Calculated properties

With r²SCAN, we obtain for the (001) surface plane of Y₃AlSe₂ (space group #71) (film thickness 6.3 Å) a calculated band gap of 0.00 eV.
With HSE, we obtain for EuBi2O4At (space group P4/mmm) a calculated band gap of 1.15 eV.
Calculations on CoCu (space group #221) with optB86b-vdW yield a calculated band gap of 0.00 eV.
Calculations on C₇H₅Cl₂NO₂ (space group #2) (in the C₇H₅Br₂NO₂ lattice) with r²SCAN+D3(BJ) yield a calculated band gap of 2.94 eV.
With HSE, we obtain for CsGa(SeO₄)₂ (space group #12) a calculated band gap of 5.08 eV.
With HSE, we obtain for BaTi₈O₁₆ (space group #15) a calculated band gap of 1.29 eV.
Calculations on AlRhTiO₅ (space group #13) (without spin polarization) with r²SCAN+U yield a calculated band gap of 0.74 eV.
With r²SCAN+rVV10, we obtain for KAg2PSe3S (space group Cm) a calculated band gap of 0.88 eV.
With HSE, we obtain for Ag₃Sc₃HfTe₈ (space group #166) a calculated band gap of 0.74 eV.
Calculations on Bi₃S₄ (space group #166) ((0001) biaxial strain, ε∥ = +1.6%, ε⊥ = 0) with HSE06+D3(BJ) yield a calculated band gap of 0.00 eV.
Calculations on RbSrCaO₆I (space group #146) with HSE yield a calculated band gap of 4.63 eV.
Calculations on Y₂In (space group #194) (-1.2% [11̄00] uniaxial strain) with HSE yield a calculated band gap of 0.00 eV.